Computed values

r2SCAN+rVV10 run on tetragonal diplatinum silicide (101) grown on monoclinic zinc metasilicate (110) (remark: this method failed a lab check: work of separation) finished: ideal work of separation = 1.02 J/m^2
r2SCAN+rVV10 run on Ti–Ta–Ba–O glass (24.5 at.% Ti, 6.3 at.% Ta, 2.3 at.% Ba and 66.9 at.% O) (remark: a learned potential made the glass) finished: Cahill-Pohl minimum thermal conductivity at room temperature = 1.0 W/m-K, glass-limit thermal conductivity from Cahill's formula for T ≫ ΘD = 1.2 W/m-K, longitudinal wave velocity = 5.55 km s⁻¹, shear-wave velocity VS = 2.95 km s⁻¹
DFT (r2SCAN) run on monoclinic CuNb2O6 (P21/c), (010) surface, ending in half a plane of Cu over O, O, Nb, O, O, Nb, O, O and Cu finished: calculated band gap energy at the crystal face = 1.27 eV
DFT (r2SCAN) run on Na6WP4 (P63mc) (remark: signs depend on the cell's orientation) finished: electronic contribution to the electro-optic coefficient r33 = -6.75 pm/V, electronic contribution to the electro-optic coefficient r13 = -0.45 pm/V, electronic contribution to the electro-optic coefficient r51 = -0.40 pm/V
r2SCAN+U run on NiSn(PO4)2 (P2_1/m, no. 11) finished: elastic tensor component C44 = 54.9 GPa, elastic tensor component C55 = 49.8 GPa, elastic tensor component C66 = 41.8 GPa, elastic tensor component C15 = 0.2 GPa, elastic tensor component C25 = 0.7 GPa, elastic tensor component C35 = 4.1 GPa
DFT (r2SCAN) run on VNi2Zn (P4/mmm, no. 123) finished: superconducting transition temperature for μ* = 0.10 = 0.00 K, superconducting transition temperature for μ* = 0.16 = 0.00 K
DFT (r2SCAN) run on SrRh2Sn2 (I4/mmm), on the lattice of SrAg2Sn2 finished: c-axis resistivity scaling figure of merit (ρ0λ) = 21.03 10⁻¹⁶ Ω m²
DFT (r2SCAN) run on Ru2Ni2Cu (I4/mmm, no. 139) finished: formation energy from the elements = 0.1 eV atom⁻¹